| Formula | Method | Remark | ΔV/V on formation from the elements [%] | Enthalpy of formation [eV/atom] | ΔE vs. competing phases [eV/atom] |
|---|---|---|---|---|---|
| co-substituted Ag3Sn (Fe on 4/18 Ag sites, Zn on 1/6 Sn sites) | r²SCAN | it fails the test of stability | -4.49 | 0.0993 | 0.11 |